Computed values

Crystal; Space group; Case; Functional; Remark; E_form [eV/atom]; experiment
LiNbO3-type FeTiO3; -; -; rVV10; doubtful: it includes the strain energy of another functional's geometry; -2.4; FeTiO3 (R-3): formation enthalpy -1246.4 kJ/mol (298 K)
Os3P3Te2Se; P21/c; -; r²SCAN+rVV10; -; -0.5; -
Sn2MgS2Se; Immm; -; LAK; -; -0.7; -
Ga6V6Hf; Immm; -; DFT-r2SCAN; -; -0.3; -
CsH3Cd2S2O10; C2/m; -; PBEsol+D3(BJ); doubtful: it includes the strain energy of another functional's geometry; -1.5; -
AgPtBa6; C2; -; DFT-r2SCAN; -; -0.3; -
Zn2Cd6Se5Te3; P3m1; -; DFT-PBEsol; -; -0.5; -
Ti2Ba2O5; Imma; -; r²SCAN+U; -; -3.1; -
PuPaLi2Se4; P2/m; -; DFT-r2SCAN; -; -1.6; -
Al2TaTi; P2/m; -; AM05; doubtful: it includes the strain energy of another functional's geometry; -0.1; -
Pt5W; R32; -; DFT-r2SCAN; -; -0.2; -
ScMnBi2O6; P-1; -; DFT-r2SCAN; -; -2.1; -
Nb5Ge; P-62m; -; DFT (LDA); doubtful: it includes the strain energy of another functional's geometry; 0.1; -
BiNa2K; Fm-3m; -; DFT (LDA); -; -0.5; -
Ta2AlC; R3m; -; r²SCAN+D3(BJ)-ATM+SOC; doubtful: it includes the strain energy of another functional's geometry; -0.6; -
AlTl2H5; P4/mmm; -; DFT-r2SCAN; -; 0.1; -
Sn2PdAg5; R3m; -; DFT-HSE06; -; -0.1; -
WNiRu; P21/m; -; DFT-r2SCAN; -; 0.0; -
SrS3; P-421m; -; DFT-HSE06; -; -1.1; -
Zn3MoO6; R3; -; DFT-r2SCAN; -; -1.8; -
ilmenite-type MgGeO3; R-3; no spin; DFT-r2SCAN; -; -2.3; MgGeO3 (phase not stated): formation enthalpy -1208.3 kJ/mol, or -2.5046 eV/atom (298 K)
BiSnLa4N; Cmcm; -; r²SCAN+rVV10; -; -1.2; -
RuSc2Mg3; P4/mmm; -; DFT-r2SCAN; -; -0.3; -
TaPdZn2; P4/mmm; -; rVV10; -; -0.2; -